formula	space group	observed	theory	result
2H-niobium diselenide	-	density 6480 kg/m³	r2SCAN+rVV10	crystallographic density D_x 6.22 g/cm³; E_compound − E_competing phases -48 meV atom⁻¹; E_coh 5.07 eV/atom; electronic DOS g(E_F) 0.33 per eV per atom
Co₂N₅TaZr₂	#164	-	r2SCAN	crystallographic density D_x 7.08 g/cm³; E_coh 6.27 eV/atom; electronic DOS g(E_F) 0.13 per eV per atom